Computed values

When Ba3MgTa2O9 in P-3m1, trigonal is calculated with r2SCAN+rVV10, the E_coh is 6.77 eV/atom.